DFT-r2SCAN gives Ba3Bi2PuO9 (P-3m1) a net magnetization of 0.00 μ_B/atom.
DFT-r2SCAN predicts that TaV2Ga (P4/mmm) (remark: The state that began with all its spins parallel has lost its moments, and lies 88 meV per spin above this order in r2SCAN, which is far less than parallel spins do in the model. So its spins don't follow the model, and none of these values can be relied on) has an antiferromagnetic-to-paramagnetic transition temperature of 1840 K, a mean-field transition temperature TMF of 2320 K, a Curie-Weiss temperature θCW of -1400 K, a magnon bandwidth of 761 meV and a max. magnon speed of 200 km/s.
r²SCAN+rVV10 gives tetragonal AgGaS2 (101)/cubic BaSnO3 (100) a work per unit area to separate the interface into two free surfaces of 1.08 J/m², a shortest distance across the interface of 1.85 Å and an interface dipole potential of 1.26 eV.
r²SCAN+rVV10 shifted to the HSE06 gap gives CeSe2Br2 (P-1) a calculated E_onset − Eg of 0.17 eV, a threshold energy for direct absorption of 10 per micrometer of 1.78 eV, an α_dir(589 nm) of 15 per μm and a η_max of an ideal 0.5 μm thick solar cell (direct transitions only) of 26.9 %.
r²SCAN+D3(BJ) gives Rh5Ge2Si (Pbam) a heat of formation of -0.61 eV atom⁻¹.
DFT-r2SCAN predicts that Zn(IO3)2 (P21) (temperature: 300 K) has a median mean free path of heat carriers of 16 nm, a median group velocity vg of the heat carriers of 2.0 km/s and a median heat-carrier lifetime of 7.2 ps.
DFT-r2SCAN predicts that Cu2MnInS4 (I-42m) has a mean Cu Bader volume of 13.6 Å³, a mean Mn Bader volume of 13.3 Å³, a mean In Bader volume of 18.4 Å³ and a mean S Bader volume of 25.4 Å³.
r²SCAN and HSE06 predicts that In2IrO6 (Pnnm) has a frequency of the most intense IR-active phonon of 575 cm^-1, an integrated intensity of the strongest infrared absorption band of 1822 km/mol, a total IR intensity of 10598 km/mol and a wavenumber of the highest-lying longitudinal polar phonon of 749 cm^-1.
DFT-r2SCAN gives a SrCu3O4(111) slab (Cmmm) (O-terminated, with Cu, O and SrCu beneath, from the bulk band edges) a surface ionization potential of 4.60 eV.
DFT-r2SCAN predicts that CaCu2ZnSi (Imm2) has a stiffness coefficient c11 of 146 GPa, a stiffness coefficient c12 of 25.0 GPa, a stiffness coefficient c13 of 78.9 GPa, a stiffness coefficient c22 of 154 GPa, a stiffness coefficient c23 of 69.5 GPa and a stiffness coefficient c33 of 118 GPa.
DFT-PBEsol predicts that substitutional Ga on the Si site (Ga_{Si}) (next to 3 Fe) in Zr3FeSi3 (C2/m) (1/18 substitution) has an energy of substitution of 1.24 eV.
vdW-DF-cx predicts that a thin (001)-oriented layer of ZrWSi (around 8 Å in thickness, indices relative to the ordered structure's axes) has a WF of 3.92 eV.
DFT-r2SCAN predicts that BaLa(BO3)2 (C2/c) has a stiffness coefficient c46 of -4.5 GPa.
r²SCAN+rVV10 gives K2SmHoTe4 (P2/m) an electron DOS effective mass of 1.0 m_0, an effective density of states for electrons at T = 300 K of 2.6e+19 per cm³, an energy offset of the second conduction band from the first of 0.02 eV, a hole effective mass mh* of 0.51 m_0, a hole DOS mass mdh of 1.0 m_0 and an effective valence band density of states (300 K) of 2.5e+19 per cm³.
r²SCAN shifted to the HSE06 gap gives CaFe4Si6 (I-42m) a calculated E_onset − Eg of 0.07 eV, a threshold energy for direct absorption of 10 per micrometer of 0.61 eV, an α_dir(589 nm) of 42 per μm and a η_max of an ideal 0.5 μm thick solar cell (direct transitions only) of 1.5 %.
r²SCAN+rVV10 gives C28H28CdCl2N8 (P-1) an electron DOS effective mass of 3.6 m_0, an effective density of states for electrons at T = 300 K of 1.7e+20 per cm³, an energy offset of the second conduction band from the first of 0.00 eV, a hole effective mass mh* of 31 m_0, a hole DOS mass mdh of 12 m_0 and an effective valence band density of states (300 K) of 1.1e+21 per cm³.
r²SCAN+rVV10 predicts that I4/mmm SrGa4(103) on I4/mcm Mo2B(101) has a work per unit area to separate the interface into two free surfaces of 3.22 J/m², a shortest distance across the interface of 2.51 Å and a work function difference (SrGa4 minus Mo2B) of -0.14 eV.
HISS predicts that Ti5Al2 (C2/m) has a lowest optical-branch frequency at the BZ center (negative for an imaginary mode) of 108.1 cm^-1.
r²SCAN+rVV10 predicts that an AgNbO(SeO3)2(100) slab (Cmcm) (Se-terminated, with O beneath) has a cleavage energy of 39.1 meV Å⁻² and an isotropic part of the surface stress tensor (positive for tension) of 0.2 N/m.
MACE-MPA-0 (machine-learned potential) predicts that a neutral Hf vacancy (site 1 of 3) in Hf5Ga2N3 (R-3m) (40-atom cell, from the pure elements) has a formation enthalpy of 2.90 eV.
DFT-HSE06 predicts that a vacant F site (Va_{F}) in SrCaNF (R3m) has an ε(+/0) − Ev of 1.17 eV, a donor ionization energy (+/0) of 1.68 eV, an acceptor ionization energy (0/-) of 2.20 eV and an Ec − ε(0/-) of 0.65 eV.
DFT-r2SCAN gives K2Ca3Si3O10 (P-1) an E above hull of 0.0 meV per atom, an E_coh of 5.86 eV atom⁻¹ and a D_calc of 3.00 g/cm³.
DFT-r2SCAN predicts that Ba4Pt3O9 (P1) has a bulk modulus B of 101 GPa.
DFT-PBEsol predicts that NbCoGa2 (P4/mmm) has a lowest optical-branch frequency at the BZ center (negative for an imaginary mode) of 119.7 cm^-1.